BaAlGeH in P3m1, +1.6% uniaxial strain along [0001] by DFT (PBEsol) → strain averaged over the two transverse directions -0.235 %
Ti2CSn MAX phase, -2% uniaxial strain along [0001] by DFT (PBEsol) → strain averaged over the two transverse directions 0.449 %